At the r2SCAN+D4 level, tetragonal K2AsOF5 [No. 107] shows an ω_max(Γ) of the simulation cell of 876.0 cm^-1.

According to SevenNet-l3i5 (machine-learned potential), tetragonal ZrTiCu [No. 129] has a K0 of 112 GPa.

According to r2SCAN+rVV10, Li4TbDy3Te8 [R-3m] has an E_f of -1.53 eV atom⁻¹.

At the r2SCAN+rVV10 level, rhombohedral BiInS2 [No. 166] shows an E_f of -0.42 eV atom⁻¹.

According to r2SCAN, orthorhombic TmCuS2 [No. 62] has an average on-site force constant of Tm of 137 N/m, an average on-site force constant of Cu of 50 N/m and an average on-site force constant of S of 129 N/m.

At the HSEsol level, CsKLi2Te2 [P4mm] shows a computed minimum direct band gap of 3.022 eV.

According to r2SCAN+rVV10 with HSE06 band edges, Ni(111) on a Si2N2O(110) (sinoite type) substrate has a ΦBn of 4.23 eV.

According to r2SCAN, cubic TiNb2Mo [No. 225] has a modulus of rigidity (G) of 39.8 GPa, an elastic modulus of 111 GPa, a Poisson's ratio ν of 0.39, a ρ_calc of 8.03 g/cm³, a bulk modulus B of 173 GPa and a Ranganathan–Ostoja-Starzewski anisotropy index of 0.92.